Calculated properties

tetragonal Hf<sub>2</sub>V<sub>2</sub>Rh (I4/mmm) by DFT (r2SCAN) → bulk modulus B 139 GPa
orthorhombic FrGdMnSe<sub>3</sub> (Cmcm) by r²SCAN+rVV10 → conduction-band effective mass along c 2.0 m0, a-axis electron effective mass 2.8 m0, effective mass of electrons along the crystallographic b axis 28 m0